DFT results

## MoNiPt$_6$ intermetallic in P4/mmm
r²SCAN results
unit cell volume (8 atoms): 118.2 Å³

## Sr$_8$Ca$_2$Mg intermetallic in C2/m
r²SCAN results
unit cell volume (22 atoms): 1115 Å³
volume per atom: 50.67 Å³

## rubidium aluminate (RbAlO$_2$) in I-42d
MACE-MPA-0 (machine-learned potential) results
cell volume: 257.9 Å³
number of atoms in the cell: 16
volume per atom: 16.12 Å³

## Nb$_2$AsP in Pmc2$_1$
AM05 results
cell volume (8 atoms): 133.1 Å³

## Y$_2$Bi intermetallic in I4/mmm
r²SCAN results
unit cell volume (12 atoms): 357.5 Å³

## C15 ScAl2 in Fd-3m
vdW-DF-cx results
volume of the conventional unit cell: 432.8 Å³
number of formula units Z: 8
volume per atom: 18.03 Å³

## Li$_2$PbGeS$_3$Se in Cm
HSE results
unit-cell volume: 347.1 Å³
number of atoms in the cell: 16
volume per atom: 21.70 Å³

## Br6Cs2U in No. 225
HSE results
unit cell volume (Z = 4): 1472 Å³